Task: estimate the r2SCAN meta-GGA result for tetragonal LaScCu₂ (P4/mmm).
Answer: cell volume V (4 atoms) 80.56 Å³

Task: estimate the DFT (PBEsol) result for tetragonal CoPt₄Zn (P4/mmm).
Answer: cell volume V 83.85 Å³, number of formula units Z 1 and volume per atom 13.97 Å³

Task: estimate the Stillinger-Weber (force field) result for trigonal ordered CdS₀.₅Se₀.₅ (P3m1).
Answer: cell volume V (4 atoms) 104.9 Å³

Q: What does r2SCAN meta-GGA give for orthorhombic Mg₁₅Os₆As₂H₃₆ (Imm2)?
A: The cell volume V is 1127 Å³ and the number of atoms in the cell is 118.

Q: What does r2SCAN meta-GGA give for trigonal Y₃GePo₂ (P3̄m1)?
A: The cell volume V is 179.4 Å³ and the number of formula units Z is 1.

Q: What does DFT (PBEsol) give for trigonal PtSi₄C₄Sn (P3m1)?
A: The cell volume V is 126.5 Å³ and the number of atoms in the cell is 10.

Q: What does r²SCAN+rVV10 give for NbSe2 (P63/mmc)?
A: The cell volume V (Z = 4) is 264.4 Å³.

Task: estimate the HSE06 hybrid DFT result for orthorhombic Pb₄CdTe₂S₃ (Immm).
Answer: cell volume V 575.2 Å³ and number of formula units Z 2

Q: What does r2SCAN meta-GGA give for CsCl-type RuSi (Pm-3m)?
A: The cell volume V is 24.81 Å³ and the number of formula units Z is 1.

Task: estimate the MACE-MPA-0 (machine-learned potential) result for cubic Cr₃Sn (Pm3̄n).
Answer: cell volume V (8 atoms) 110.3 Å³ and volume per atom 13.78 Å³

Task: estimate the DFT (PBEsol) result for triclinic TaNbTiVSe₈ (P1̄).
Answer: cell volume V (12 atoms) 245.8 Å³ and volume per atom 20.48 Å³

Q: What does r2SCAN meta-GGA give for orthorhombic Tl₂Zn₃S₄ (C222)?
A: The cell volume V is 410.8 Å³ and the number of atoms in the cell is 18.